PET-OMAD-S (machine-learned potential) predicts that Sr2Au3 (space group Cmcm) has a unit cell volume (Z = 4) of 527.0 Å³ and a volume per atom of 26.35 Å³. r²SCAN+D3(BJ)-ATM gives tetradymite-type Bi2Te2Se (space group R-3m) a unit-cell volume (hexagonal axes) of 497.8 Å³ and a number of atoms in the cell of 15. r²SCANh gives Ba8Sr8Ti15SnO48 (space group I4mm) a conventional cell volume (Z = 2) of 1986 Å³. PET-OMAD-S (machine-learned potential) gives Pb3Zn3Se4Te2 (space group P3m1) a unit cell volume (12 atoms) of 377.3 Å³ and a volume per atom of 31.44 Å³. r²SCAN+rVV10 gives CoTaS4 (space group Cm) a unit cell volume of 220.2 Å³ and a number of atoms in the cell of 12. PET-OMat (a learned potential that was trained on PBE), at its own relaxed structure and not DFT's gives Heusler Co2TiAl (space group Fm-3m) a cell volume of 196.8 Å³ and a number of formula units Z of 4. PBEsol gives Zr4NiPtGe2Si2 (space group Cm) a unit cell volume of 332.5 Å³, a number of atoms in the cell of 20 and a volume per atom of 16.62 Å³. PET-OMat-S+D3(BJ) (machine-learned potential) gives BiSb5Se4S2Te3 (space group P1) a conventional cell volume of 419.4 Å³ and a number of atoms in the cell of 15. HSE06 gives Y4SnGe3 (space group Cm) a volume of the conventional unit cell of 381.6 Å³ and a number of formula units Z of 2. PBE+D3(BJ) gives CdSnS3 (space group R-3) a unit-cell volume (hexagonal axes) of 658.2 Å³ and a number of atoms in the cell of 30. PBEsol gives TaTi3Si4 (space group Pmmm) a volume of the conventional unit cell of 115.9 Å³ and a number of atoms in the cell of 8. PBE predicts that SrPtBiH (space group P3m1) has a cell volume (Z = 1) of 89.72 Å³. PBEsol gives Os4GaSi3 (space group P4/mmm) a unit cell volume of 103.1 Å³, a number of formula units Z of 1 and a volume per atom of 12.89 Å³. r²SCAN predicts that Pb3Hf2NbO9 (space group P4/mmm) has a unit-cell volume of 206.8 Å³, a number of atoms in the cell of 15 and a volume per atom of 13.79 Å³. HSEsol predicts that Y4Ge2BrCl3 (space group R3m) has a unit cell volume (hexagonal axes, 30 atoms) of 834.9 Å³. r²SCAN predicts that LaZn2HgSi (space group I4mm) has a cell volume V (10 atoms) of 203.1 Å³. r²SCAN predicts that MnAl2Ga (space group P63/mmc) (remark: doubtful) has a volume of the unit cell (Z = 2) of 119.8 Å³. r²SCAN predicts that La2Cu2Ag (space group Cmmm) has a volume of the conventional unit cell (10 atoms) of 232.5 Å³ and a volume per atom of 23.25 Å³. MACE-MPA-0 (machine-learned potential) gives HfTi2NbO8 (space group Imm2) a unit-cell volume of 281.3 Å³, a number of atoms in the cell of 24 and a volume per atom of 11.72 Å³. PBE+D3(BJ)+SOC predicts that Li5BiO (space group F-43m) has a volume of the unit cell (Z = 4) of 465.0 Å³. r²SCAN gives Pt3Sc2Te3 (space group Imm2) a conventional cell volume of 380.8 Å³, a number of formula units Z of 2 and a volume per atom of 23.80 Å³. vdW-DF3-opt2 predicts that CO (carbon monoxide) (space group P2_13) has a cell volume V (8 atoms) of 161.1 Å³. r²SCAN predicts that NiAuPd3Ga (space group P-6m2) has a cell volume V of 88.85 Å³ and a number of formula units Z of 1. PBE+D3(BJ) predicts that ordered InSe0.5S0.5 (space group Cm) has a conventional cell volume of 787.9 Å³, a number of atoms in the cell of 32 and a volume per atom of 24.62 Å³.